Computed values

crystal  space group  theory  result
Ti5Nb5P6  Amm2  r2SCAN  dNN(Ti–P) 2.49 angstrom; dNN(Nb–P) 2.51 angstrom; closest Ti–Ti contact distance 2.54 angstrom
LiInBr4  P-42c  r2SCAN+rVV10  dNN(Li–Br) 2.51 angstrom; dNN(In–Br) 2.53 angstrom
β-zirconium nitride iodide  -  r2SCAN+rVV10  dNN(Zr–N) 2.14 angstrom; dNN(Zr–I) 3.08 angstrom
Bi2MnBr8  C2/m  r2SCAN+U+rVV10  dNN(Mn–Br) 2.68 angstrom; dNN(Bi–Br) 2.86 angstrom
Ba8RhPt3  R-3m  r2SCAN+rVV10  dNN(Ba–Rh) 3.05 angstrom; dNN(Ba–Pt) 3.10 angstrom
yttrium monocarbide  C2/m  r2SCAN+rVV10  closest C–C contact distance 1.44 angstrom; dNN(Y–C) 2.31 angstrom
BaPd2GaAl  P4/nmm  r2SCAN  dNN(Pd–Ga) 2.54 angstrom; dNN(Pd–Al) 2.58 angstrom; dNN(Ba–Ga) 3.44 angstrom
Ru4Al3P  Pmmm  r2SCAN  dNN(Ru–P) 2.41 angstrom; dNN(Ru–Al) 2.51 angstrom
Fe2(TeO3)Cl2  P2_1/m  r2SCAN+U+rVV10  dNN(O–Te) 1.89 angstrom; dNN(Fe–O) 2.01 angstrom; dNN(Fe–Cl) 2.37 angstrom
C16H18O3  P2_1  r2SCAN+rVV10  dNN(H–O) 0.98 angstrom; dNN(C–H) 1.08 angstrom; dNN(C–O) 1.24 angstrom; closest C–C contact distance 1.35 angstrom
NaUO2Cl2  Amm2  r2SCAN+U  dNN(U–O) 2.06 angstrom; dNN(U–Cl) 2.70 angstrom; dNN(Na–Cl) 2.79 angstrom
HfTiRu2  P4/mmm  r2SCAN  dNN(Ti–Ru) 2.69 angstrom; dNN(Hf–Ru) 2.77 angstrom
CoTi3V2(PO4)6  P1  r2SCAN+U  dNN(P–O) 1.48 angstrom; dNN(Ti–O) 1.86 angstrom; dNN(Co–O) 1.99 angstrom; dNN(V–O) 2.15 angstrom
Ti5FeRh4  P4/mmm  r2SCAN  dNN(Ti–Fe) 2.57 angstrom; dNN(Ti–Rh) 2.63 angstrom
LiPaBr6  C2  r2SCAN+rVV10  dNN(Li–Br) 2.67 angstrom; dNN(Pa–Br) 2.69 angstrom
Ca3Mg2Ag  P4/mmm  r2SCAN  dNN(Ca–Ag) 3.22 angstrom; dNN(Ca–Mg) 3.40 angstrom